First-principles data

Compound	Symmetry	Theory	Result
Sr3SiO	No. 74	r2SCAN meta-GGA	cell volume V (20 atoms) 511.8 Å³; volume per atom 25.59 Å³
Cs2PbF2Cl4	I4/mmm	DFT (PBEsol)	cell volume V (18 atoms) 523.7 Å³
Ti4GeSi7	No. 24	r2SCAN meta-GGA	cell volume 681.1 Å³; number of formula units Z 4; volume per atom 14.19 Å³
PbSiC2	No. 156	PET-OMat-S (machine-learned potential)	unit-cell volume 173.0 Å³; number of atoms in the cell 12; volume per atom 14.41 Å³